Sc$_8$RhSn$_2$ (Immm) | r2SCAN | elastic stiffness C44: 36.0 GPa | elastic stiffness C55: 45.6 GPa | elastic stiffness C66: 37.3 GPa
SnTeS$_4$ (C2/m), 2D sheet, 5 layers | r2SCAN+D3(BJ) | cleavage energy: 0.31 J/m2
SrPtGe$_3$ (I4mm) | PBEsol | density of states N(E) averaged over approximately E$_F$ ± 0.2 eV: 0.324 states/eV per atom
Pt$_{13}$Cu$_3$ (Amm2) | r2SCAN | total DOS at the Fermi energy calculated with SOC: 1.16 per eV per atom | cohesion energy calculated with SO coupling: 4.98 eV per atom
RbNa$_4$Br$_5$ (C2/m) | r2SCAN+rVV10 | hole effective mass along b: 2.7 m_0 | effective mass of holes at an angle of 9° to [101]: 3.3 m_0 | effective mass of holes at an angle of 9° to [10$\bar{1}$]: 3.9 m_0
BaIr$_2$Ga$_2$B (P4/mmm) | r2SCAN | product of resistivity and electron mean free path along the least favourable axis: 20.8 ×10⁻¹⁶ Ω m²
ZrTiSe$_4$ (P2/m) | r2SCAN+SOC (remark: The undoped crystal's own electrons and holes change the coefficient by 10 μV/K or more up to 10¹⁹ per cm³ at 300 K, up to 10²⁰ at 600 K and up to 10²⁰ at 900 K, and the second set's often at heavier doping and lower temperature too. Those values hang on the overlap, and on giving electrons and holes the same relaxation time. r2SCAN can close a real gap. HSE06 gives these bands a gap of 0.23 eV) | S (undoped, τ ∝ 1/DOS, 300 K): 64 μV/K | S (undoped, τ ∝ 1/DOS, 600 K): 66 μV/K | S (undoped, τ ∝ 1/DOS, 900 K): 68 μV/K
Sc$_{11}$Ni$_4$Al$_9$ (Cmmm) | r2SCAN | elastic stiffness C11: 169 GPa | elastic stiffness C12: 50.7 GPa | elastic stiffness C13: 65.9 GPa | elastic stiffness C22: 166 GPa | elastic stiffness C23: 67.3 GPa | elastic stiffness C33: 129 GPa
NpS (Fm-3m), +2.4% biaxial strain in the (001) plane | SevenNet-0 (machine-learned potential) | lowest q = 0 optical phonon frequency ν$_{opt}$ (minus sign if imaginary): 181.7 cm-1
LaIr$_6$Ge$_4$ (P$\bar{6}$m2) | r2SCAN | real relative permittivity (n² − k²) at 633 nm: 11 | Im(ε) at 633 nm: 21
LaTiSbO$_6$ (P$\bar{3}$1c) | r2SCAN (remark: without LO-TO splitting) | highest optical phonon frequency at Γ: 710 cm-1
ZrTeO$_5$ (C2/c), mobile electrons | HSE06+SOC | thermopower at 600 K for a doping level of 1e+18 cm⁻³: -514 μV/K | thermopower at 600 K for a doping level of 1e+19 cm⁻³: -318 μV/K | thermopower at 600 K for a doping level of 1e+20 cm⁻³: -140 μV/K